Sc2ZnSnO6 in R3 by DFT-r2SCAN → hole mass (harmonic mean over directions) 1.934 m_e
HfSSe₅Sn₂ in P3m1, uniaxial strain ε = +1.5% along [11̄00] by vdW-DF → hole mass (harmonic mean over directions) 0.613 m_e
CdMg₂Se₄Zn in I4̄2m by TM → hole mass (harmonic mean over directions) 0.389 m_e
barium sulfide in Pm3̄m, at 6 GPa by HLE17 (remark: doubtful) → hole mass (harmonic mean over directions) 0.542 m_e